First-principles data

crystal & space group & system & method & remark & E_ZPL (hole capture, initial charge -2) [eV] & structural relaxation energy after a defect of charge -2 captures a hole [eV] & average vibrational quantum for hole capture by a center of charge -2 [meV] & HR factor S, lower limit (h⁺ capture, charge state -2) & classical barrier ΔEb for non-radiative hole capture in the -2 charge state [eV] & peak photon energy emitted if hole capture by the -2 charge state is radiative [eV] \\
\hline
Te₂SO₇ & Pmn2₁ & Sn replacing Te (Sn_{Te}) & r2SCAN+rVV10 with HSE06 band edges & further charges may be stable & 2.83 & 1.30 & 54 & 23.9 & 0.45 & 1.53 \\